{"compound": "Ti4AsN2S", "space_group": "P-6m2, No. 187", "method": "r2SCAN", "E_f [eV per atom]": -1.6}
{"compound": "InAsS4", "space_group": "I-4", "method": "HSE06", "remark": "doubtful: it includes the strain energy of another functional's geometry", "E_f [eV per atom]": -0.3}
{"compound": "Sr2Pt4Zn3Ge", "space_group": "P-4m2, No. 115", "method": "r2SCAN", "E_f [eV per atom]": -0.8}
{"compound": "Ba4PBiO", "space_group": "I4mm, No. 107", "method": "r2SCAN+rVV10", "E_f [eV per atom]": -1.7}
{"compound": "Mn2SBr2", "space_group": "I-4m2, No. 119", "method": "r2SCAN+rVV10", "E_f [eV per atom]": -1.1}
{"compound": "Na2In2GeS6", "space_group": "Cc", "method": "HSE06", "E_f [eV per atom]": -0.9}
{"compound": "Ca4CuAg", "space_group": "C2/c, No. 15", "method": "r2SCAN", "E_f [eV per atom]": -0.1}
{"compound": "Mg3ZnGa2", "space_group": "Ibam, No. 72", "method": "r2SCAN", "E_f [eV per atom]": -0.1}
{"compound": "CdTi(BO3)2", "space_group": "R-3, No. 148", "method": "HSE06", "E_f [eV per atom]": -2.5}
{"compound": "B2 CoFe", "space_group": "Pm-3m", "method": "OFR2", "E_f [eV per atom]": -0.1}
{"compound": "Ru2VSi", "space_group": "Fm-3m, No. 225", "method": "PET-OMat (a learned potential that was trained on PBE), at its own relaxed structure and not DFT's", "E_f [eV per atom]": -0.5}
{"compound": "Cs2LaAgI6", "space_group": "P-3m1, No. 164", "method": "r2SCAN", "remark": "doubtful: it includes the strain energy of another functional's geometry", "E_f [eV per atom]": -1.6}